First-principles data

PBE0 gives D022 Pd3Ta a unit cell volume of 121.0 Å³ and a number of atoms in the cell of 8. PBE predicts that tetragonal NdO4Pd2 in I41/a has a unit cell volume of 360.6 Å³, a number of atoms in the cell of 28 and a volume per atom of 12.88 Å³. r2SCAN gives tetragonal CdNb3 in P4/nmm a unit-cell volume of 150.6 Å³ and a number of atoms in the cell of 8. LDA predicts that trigonal HfSSe in P3m1 has a cell volume (3 atoms) of 66.13 Å³. PBEsol predicts that tetragonal Ba2CaO6Tc in I4/m (remark: doubtful: the cell's symmetry or starting geometry may have kept it from a lower structure) has a volume of the conventional unit cell (Z = 2) of 285.0 Å³. PBE predicts that tetragonal GaN2Y in P-4m2 has a unit cell volume (Z = 1) of 59.79 Å³. PBE predicts that orthorhombic CuCr2S4 (copper thiochromite) in Cmmm has a unit cell volume of 231.8 Å³ and a number of formula units Z of 2. HSEsol predicts that monoclinic K2MgS4Si in C2 has a unit-cell volume of 451.2 Å³ and a number of formula units Z of 2. PBEsol gives tetragonal CaHf2N4Sr in P4mm a cell volume of 127.4 Å³ and a number of formula units Z of 1. rVV10 predicts that triclinic Hf4NbSe6TaTe6 in P1 has a volume of the unit cell (18 atoms) of 498.8 Å³. PET-MAD-S 1.6 (machine-learned potential) predicts that orthorhombic CdMgTe3Zn in Imm2 has a unit cell volume of 388.1 Å³ and a number of atoms in the cell of 12. MACE-MPA-0 (machine-learned potential) gives rhombohedral ClNi3PY2 in R3m (remark: doubtful: it relaxed to a cell whose proportions differ from the given one's by over 8%) a cell volume V (hexagonal axes) of 375.0 Å³ and a number of atoms in the cell of 21. r2SCAN predicts that tetragonal GeK2MoN4 in I-4 has a volume of the conventional unit cell (16 atoms) of 264.8 Å³. PBEsol predicts that tetragonal BaTe3 (barium tritelluride) in P-421m has a unit cell volume (8 atoms) of 263.6 Å³. PET-MAD-S 1.6 (machine-learned potential) gives orthorhombic Al8Cu2PtRu in C222 a unit cell volume (Z = 2) of 365.4 Å³. BEEF-vdW predicts that monoclinic Al20Li9Pt6Rh in C2/m has a cell volume V of 1038 Å³, a number of formula units Z of 2 and a volume per atom of 14.42 Å³. ADP (force field) predicts that Nb in Fm-3m has a cell volume V of 69.18 Å³ and a number of atoms in the cell of 4. LAK predicts that tetragonal CuHfPd2 in P4/mmm has a unit cell volume of 64.96 Å³, a number of atoms in the cell of 4 and a volume per atom of 16.24 Å³. rVV10 gives rhombohedral BrHIIn in R3m a volume of the unit cell (hexagonal axes, Z = 3) of 293.5 Å³. r2SCAN predicts that tetragonal NbRh2Zn in I4/mmm has a volume of the unit cell (Z = 2) of 116.6 Å³. r2SCAN gives trigonal CuS (copper(II) sulfide) in P-3m1 a unit-cell volume (4 atoms) of 70.00 Å³. r2SCAN+U predicts that monoclinic Co3(BO3)(PO4) (cobalt borate phosphate) in Cm has a cell volume (Z = 4) of 530.4 Å³ and a volume per atom of 11.05 Å³. HSE06 predicts that monoclinic TlGaTe2 (thallium gallium telluride) in C2/c has a unit cell volume of 2298 Å³, a number of formula units Z of 16 and a volume per atom of 35.90 Å³. PET-OMat-S+D3(BJ) (machine-learned potential) gives LiSbTe2 in P4mm a unit-cell volume (Z = 1) of 110.4 Å³. PET-OMat-S (machine-learned potential) predicts that rhombohedral In5N2Sb3 in R3m has a cell volume V (hexagonal axes, Z = 3) of 817.3 Å³. r2SCAN+rVV10 gives cubic Cu4ScZn in F-43m a unit cell volume (24 atoms) of 320.3 Å³. r2SCAN predicts that orthorhombic Ge2N2O in Pnnm has a unit cell volume of 140.7 Å³, a number of formula units Z of 2 and a volume per atom of 14.07 Å³. PBE+U predicts that cubic CdMn4Ni3O12 in Im-3 has a unit cell volume (40 atoms) of 393.6 Å³. PW91 gives B1 potassium chloride a volume of the unit cell of 255.1 Å³, a number of atoms in the cell of 8 and a volume per atom of 31.89 Å³. r2SCAN gives orthorhombic Hf3N5TiZr in Imm2 a conventional cell volume of 225.6 Å³ and a number of atoms in the cell of 20. PBEsol predicts that monoclinic MoN3NbTi in Cm has a unit-cell volume of 119.6 Å³ and a number of atoms in the cell of 12. PBEsol gives hexagonal CuHfIn in P63mc a conventional cell volume (6 atoms) of 108.7 Å³.